Pd3PtS4 (P42/m), electrons by r2SCAN + SOC (remark: The undoped crystal's own electrons and holes change the coefficient by 10 μV/K or more up to 10¹⁹ per cm³ at 300 K, up to 10²⁰ at 600 K and up to 10²⁰ at 900 K, and the second set's often at heavier doping and lower temperature too. Those values hang on the gap, and on giving electrons and holes the same relaxation time. r2SCAN usually makes a gap too narrow. HSE06 gives these bands a gap of 0.76 eV) => Seebeck coefficient at 900 K (doping 1e+18 per cm³) -46 μV/K, Seebeck coefficient at 900 K (doping 1e+19 per cm³) -54 μV/K, Seebeck coefficient at 900 K (doping 1e+20 per cm³) -114 μV/K, Seebeck coefficient at 900 K (doping 1e+21 per cm³) -104 μV/K